Calculated properties

* Na2NiCoO4 [C2/c]: DFT-r2SCAN magnetic moment per atom 0.00 μ_B/atom
* La3Bi2Ga3O12 [Ia-3d]: r2SCANh magnetic moment per atom 0.00 μ_B/atom
* CaNi4P2 [P42/mnm]: DFT-r2SCAN magnetic moment per atom 0.00 μ_B/atom
* CaMnTe2 [R-3m]: DFT-r2SCAN magnetic moment per atom 0.00 μ_B/atom